Calculated properties

NdPt4Ge12 (Im-3) was studied in DFT (r2SCAN), where its cell volume equals 646.7 Å³, its number of atoms in the cell equals 34 and its volume per atom equals 19.02 Å³.
tantalum vanadium molybdenum selenide (TaV2MoSe6) (R3) was studied in DFT (LDA) (remark: doubtful), where its conventional cell volume (hexagonal axes, 30 atoms) equals 574.3 Å³ and its volume per atom equals 19.14 Å³.
Within DFT (r2SCAN), Mg3Co4Ge3 (I4/mmm) is found to have a conventional cell volume (80 atoms) of 1184 Å³.
Within hybrid DFT (HSE06), Ga2SrB2O7 (R32) is found to have a cell volume (hexagonal axes) of 528.7 Å³ and a number of formula units Z of 3.